DFT results

DFT (r2SCAN) run on Ca3 Pd1 Zn2 (Pnma) finished: principal EFG component Vzz at the Pd site = 5.41 ×10²¹ V/m², asymmetry parameter of the electric field gradient at Pd = 0.42, magnitude of e²qQ/h at the Pd site = 86.4 MHz, highest-frequency Pd NQR line = 25.1 MHz
DFT (r2SCAN) run on Ag4Ga (I4/m) finished: principal EFG component Vzz at the Ag site = 1.53 ×10²¹ V/m², asymmetry parameter of the electric field gradient at Ag = 0.32, principal EFG component Vzz at the Ga site = 0.77 ×10²¹ V/m², asymmetry parameter of the electric field gradient at Ga = 0.00, magnitude of e²qQ/h at the Ga site = 3.17 MHz, highest-frequency Ga NQR line = 1.58 MHz
r2SCAN+U run on MnFeO4 (P2/c) finished: principal EFG component Vzz at the Mn site = -0.91 ×10²¹ V/m², asymmetry parameter of the electric field gradient at Mn = 0.21, magnitude of e²qQ/h at the Mn site = 7.24 MHz, highest-frequency Mn NQR line = 2.15 MHz, principal EFG component Vzz at the Fe site = 2.03 ×10²¹ V/m², asymmetry parameter of the electric field gradient at Fe = 0.92
r2SCAN+rVV10 run on C₁₀H₁₆Cl₂Si₂ (P2₁/c) finished: principal EFG component Vzz at the Si site = 8.11 ×10²¹ V/m², asymmetry parameter of the electric field gradient at Si = 0.21, principal EFG component Vzz at the Cl site = 17.4 ×10²¹ V/m², asymmetry parameter of the electric field gradient at Cl = 0.02, magnitude of e²qQ/h at the Cl site = 34.4 MHz, highest-frequency Cl NQR line = 17.2 MHz
DFT (r2SCAN) run on C1 Cl5 Sc4 (C2/m) finished: principal EFG component Vzz at the C site = -0.56 ×10²¹ V/m², asymmetry parameter of the electric field gradient at C = 0.30
DFT (r2SCAN) run on Ir2 O1 Y6 (P2₁/c) finished: principal EFG component Vzz at the O site = 1.18 ×10²¹ V/m², asymmetry parameter of the electric field gradient at O = 0.93, magnitude of e²qQ/h at the O site = 0.728 MHz, highest-frequency O NQR line = 0.195 MHz
r2SCAN+rVV10 run on palladium(II) fluorosulfate (P-3) finished: principal EFG component Vzz at the S site = 7.92 ×10²¹ V/m², asymmetry parameter of the electric field gradient at S = 0.00, magnitude of e²qQ/h at the S site = 13.3 MHz, highest-frequency S NQR line = 6.64 MHz, principal EFG component Vzz at the O site = 13.5 ×10²¹ V/m², asymmetry parameter of the electric field gradient at O = 0.23
DFT (r2SCAN) run on rubidium tetraperoxoniobate (I-42m) finished: principal EFG component Vzz at the Nb site = -13.3 ×10²¹ V/m², asymmetry parameter of the electric field gradient at Nb = 0.00, magnitude of e²qQ/h at the Nb site = 103 MHz, highest-frequency Nb NQR line = 17.2 MHz
DFT (r2SCAN) run on RbPtTeO6 (P312) finished: principal EFG component Vzz at the Rb site = -6.99 ×10²¹ V/m², asymmetry parameter of the electric field gradient at Rb = 0.11, magnitude of e²qQ/h at the Rb site = 22.6 MHz, highest-frequency Rb NQR line = 11.3 MHz, principal EFG component Vzz at the Te site = 10.8 ×10²¹ V/m², asymmetry parameter of the electric field gradient at Te = 0.22
DFT (r2SCAN) run on Zn12InAl6 (R-3m) finished: principal EFG component Vzz at the In site = -25.6 ×10²¹ V/m², asymmetry parameter of the electric field gradient at In = 0.00, magnitude of e²qQ/h at the In site = 478 MHz, highest-frequency In NQR line = 79.6 MHz, principal EFG component Vzz at the Al site = -0.65 ×10²¹ V/m², asymmetry parameter of the electric field gradient at Al = 0.90
DFT (r2SCAN) run on Ag1 Au1 Pt1 (P3m1) finished: principal EFG component Vzz at the Ag site = -4.60 ×10²¹ V/m², asymmetry parameter of the electric field gradient at Ag = 0.00
DFT (r2SCAN) run on Bi3 O8 Re1 (I2₁3) finished: principal EFG component Vzz at the Bi site = -40.6 ×10²¹ V/m², asymmetry parameter of the electric field gradient at Bi = 0.68, magnitude of e²qQ/h at the Bi site = 414 MHz, highest-frequency Bi NQR line = 66.4 MHz, principal EFG component Vzz at the Re site = -3.28 ×10²¹ V/m², asymmetry parameter of the electric field gradient at Re = 0.00
r2SCAN+rVV10 run on BaScTe3 (Pnma) finished: principal EFG component Vzz at the Ba site = -1.22 ×10²¹ V/m², asymmetry parameter of the electric field gradient at Ba = 0.64, magnitude of e²qQ/h at the Ba site = 6.95 MHz, highest-frequency Ba NQR line = 3.70 MHz, principal EFG component Vzz at the Sc site = -1.38 ×10²¹ V/m², asymmetry parameter of the electric field gradient at Sc = 0.63
DFT (r2SCAN) run on Al4 Pd5 Pt4 (I4/m) finished: principal EFG component Vzz at the Al site = 1.42 ×10²¹ V/m², asymmetry parameter of the electric field gradient at Al = 0.27, magnitude of e²qQ/h at the Al site = 5.03 MHz, highest-frequency Al NQR line = 1.49 MHz
DFT (r2SCAN) run on Ni2 Sn1 Ti2 (P4₂/mnm) finished: principal EFG component Vzz at the Ni site = 2.53 ×10²¹ V/m², asymmetry parameter of the electric field gradient at Ni = 0.91, magnitude of e²qQ/h at the Ni site = 9.91 MHz, highest-frequency Ni NQR line = 5.59 MHz, principal EFG component Vzz at the Sn site = 14.4 ×10²¹ V/m², asymmetry parameter of the electric field gradient at Sn = 0.00
r2SCAN+rVV10 run on Cl6 Hg3 Pa1 S2 (C2/m) finished: principal EFG component Vzz at the S site = -15.6 ×10²¹ V/m², asymmetry parameter of the electric field gradient at S = 0.32, magnitude of e²qQ/h at the S site = 26.2 MHz, highest-frequency S NQR line = 13.3 MHz
DFT (r2SCAN) run on Co1 In2 La6 Zn1 (R-3) finished: principal EFG component Vzz at the La site = -8.91 ×10²¹ V/m², asymmetry parameter of the electric field gradient at La = 0.14, magnitude of e²qQ/h at the La site = 44.4 MHz, highest-frequency La NQR line = 9.50 MHz, principal EFG component Vzz at the Co site = -0.15 ×10²¹ V/m², asymmetry parameter of the electric field gradient at Co = 0.00
r2SCAN+U+rVV10 run on TlMnBr4 (P-1) finished: principal EFG component Vzz at the Tl site = -12.8 ×10²¹ V/m², asymmetry parameter of the electric field gradient at Tl = 0.08, principal EFG component Vzz at the Mn site = 1.49 ×10²¹ V/m², asymmetry parameter of the electric field gradient at Mn = 0.42, magnitude of e²qQ/h at the Mn site = 11.9 MHz, highest-frequency Mn NQR line = 3.46 MHz
DFT (r2SCAN) run on Mg1 Mn1 Pt2 (Cmmm) finished: principal EFG component Vzz at the Mg site = -0.61 ×10²¹ V/m², asymmetry parameter of the electric field gradient at Mg = 0.50, magnitude of e²qQ/h at the Mg site = 2.96 MHz, highest-frequency Mg NQR line = 0.850 MHz, principal EFG component Vzz at the Mn site = -2.17 ×10²¹ V/m², asymmetry parameter of the electric field gradient at Mn = 0.12
DFT (r2SCAN) run on Ba5Ag4Zn (P4/mmm) finished: principal EFG component Vzz at the Zn site = 0.79 ×10²¹ V/m², asymmetry parameter of the electric field gradient at Zn = 0.00, magnitude of e²qQ/h at the Zn site = 2.33 MHz, highest-frequency Zn NQR line = 0.698 MHz
r2SCAN+U run on Mn1 Na6 Ni3 O12 Sb2 (P2) finished: principal EFG component Vzz at the Mn site = 2.94 ×10²¹ V/m², asymmetry parameter of the electric field gradient at Mn = 0.03, magnitude of e²qQ/h at the Mn site = 23.5 MHz, highest-frequency Mn NQR line = 7.04 MHz
r2SCAN+rVV10 run on Cs5KI6 (C2/m) finished: principal EFG component Vzz at the K site = 0.103 ×10²¹ V/m², asymmetry parameter of the electric field gradient at K = 0.28, magnitude of e²qQ/h at the K site = 0.150 MHz, highest-frequency K NQR line = 0.076 MHz
DFT (r2SCAN) run on Hf4ZnC2As (P-6m2) finished: principal EFG component Vzz at the As site = -3.51 ×10²¹ V/m², asymmetry parameter of the electric field gradient at As = 0.00, magnitude of e²qQ/h at the As site = 26.4 MHz, highest-frequency As NQR line = 13.2 MHz
r2SCAN+rVV10 run on Ba2 Eu2 O1 Sb2 (I4/mmm) finished: principal EFG component Vzz at the O site = 2.28 ×10²¹ V/m², asymmetry parameter of the electric field gradient at O = 0.00, magnitude of e²qQ/h at the O site = 1.41 MHz, highest-frequency O NQR line = 0.423 MHz
r2SCAN+rVV10 run on Be1 Ge1 Sb2 (I-42d) finished: principal EFG component Vzz at the Be site = -0.022 ×10²¹ V/m², asymmetry parameter of the electric field gradient at Be = 0.00, magnitude of e²qQ/h at the Be site = 0.028 MHz, highest-frequency Be NQR line = 0.014 MHz, principal EFG component Vzz at the Ge site = 0.27 ×10²¹ V/m², asymmetry parameter of the electric field gradient at Ge = 0.00
DFT (r2SCAN) run on La4Pd5Cu2 (P2/m) finished: principal EFG component Vzz at the Cu site = 6.59 ×10²¹ V/m², asymmetry parameter of the electric field gradient at Cu = 0.28, magnitude of e²qQ/h at the Cu site = 35.0 MHz, highest-frequency Cu NQR line = 17.8 MHz
DFT (r2SCAN) run on Nb2MoFe (P4/mmm) finished: principal EFG component Vzz at the Nb site = 2.11 ×10²¹ V/m², asymmetry parameter of the electric field gradient at Nb = 0.00, magnitude of e²qQ/h at the Nb site = 16.3 MHz, highest-frequency Nb NQR line = 2.72 MHz, principal EFG component Vzz at the Mo site = 3.27 ×10²¹ V/m², asymmetry parameter of the electric field gradient at Mo = 0.00
r2SCAN+rVV10 run on Ag1 Cs2 Se6 (P-1) finished: principal EFG component Vzz at the Cs site = -3.22 ×10²¹ V/m², asymmetry parameter of the electric field gradient at Cs = 0.81, magnitude of e²qQ/h at the Cs site = 0.267 MHz, highest-frequency Cs NQR line = 0.053 MHz, principal EFG component Vzz at the Ag site = 13.2 ×10²¹ V/m², asymmetry parameter of the electric field gradient at Ag = 0.36
r2SCAN+U+rVV10 run on Cl5 Co1 Cs1 Pb1 (C2/c) finished: principal EFG component Vzz at the Co site = -1.76 ×10²¹ V/m², asymmetry parameter of the electric field gradient at Co = 0.61, magnitude of e²qQ/h at the Co site = 17.9 MHz, highest-frequency Co NQR line = 3.69 MHz
DFT (r2SCAN) run on Ce1 Cu2 Se5 Sr2 (C2/m) finished: principal EFG component Vzz at the Sr site = 3.87 ×10²¹ V/m², asymmetry parameter of the electric field gradient at Sr = 0.26, magnitude of e²qQ/h at the Sr site = 28.5 MHz, highest-frequency Sr NQR line = 4.73 MHz, principal EFG component Vzz at the Cu site = 1.34 ×10²¹ V/m², asymmetry parameter of the electric field gradient at Cu = 0.24
DFT (r2SCAN) run on La1 Pd2 Zn3 (P6/mmm) finished: principal EFG component Vzz at the La site = 16.7 ×10²¹ V/m², asymmetry parameter of the electric field gradient at La = 0.00, magnitude of e²qQ/h at the La site = 83.0 MHz, highest-frequency La NQR line = 17.8 MHz, principal EFG component Vzz at the Zn site = 5.59 ×10²¹ V/m², asymmetry parameter of the electric field gradient at Zn = 0.78
DFT (r2SCAN) run on Ca6 Ga2 N1 (Fm-3m) finished: principal EFG component Vzz at the Ca site = -3.23 ×10²¹ V/m², asymmetry parameter of the electric field gradient at Ca = 0.00, magnitude of e²qQ/h at the Ca site = 3.19 MHz, highest-frequency Ca NQR line = 0.683 MHz, principal EFG component Vzz at the Ga site = 0.00 ×10²¹ V/m², principal EFG component Vzz at the N site = 0.00 ×10²¹ V/m²